At the PBEsol level, Fe5Mn2Pd3 (space group P2/m) (remark: doubtful) shows an E_form of 0.06 eV/atom.
At the r²SCAN+SOC level, Ga3Ni12Rh (space group P4/mmm) shows a net spin magnetization of 0.41 T.
According to PET-MAD-S 1.6 (machine-learned potential), AlHf5 (space group P-62m) has an E_form of -0.11 eV/atom.
According to r²SCAN, CGaMoTi (space group P63mc) has an average interband dielectric loss factor ε″ over the 800–2500 nm band of 29.
At the r²SCAN level, Y2Cu4AuGa3 (space group P-4m2) shows a g(E_F) of 0.54 per eV per atom.
According to HSE06, Ba2EuWO6 (space group R-3) has a theoretical E_g of 0.62 eV.
According to r²SCAN, AlAu4Cu2 (space group I4/mmm) has an interband ε_2 at 0.5 eV of 60, an interband ε_2 at 0.75 eV of 64, an interband ε_2 at 1 eV of 49, an interband ε_2 at 1.25 eV of 26, an interband ε_2 at 1.5 eV of 14 and an interband ε_2 at 2 eV of 9.4.
According to r²SCAN, Ti2InC (space group P63/mmc) has a spectral reflectance R(λ) at 450 nm of 46 %, a spectral reflectance R(λ) at 550 nm of 52 %, a spectral reflectance R(λ) at 633 nm of 52 % and a spectral reflectance R(λ) at 650 nm of 52 %.